Computed values

formula & space group & theory & calculated band gap in one spin channel [eV] \\
\hline
monoclinic Cs$_2$Cu$_3$HgF$_{12}$ & C2/m & HSE & 1.90 \\
monoclinic Ca$_2$NiPtO$_6$ & P2$_1$/c & HSE & 3.52 \\
rhombohedral PaTaMn$_2$H$_6$ & R$\bar{3}$m & HSE & 1.53 \\
rhombohedral Ag$_6$HgF$_{12}$ & R$\bar{3}$ & HSE & 3.76 \\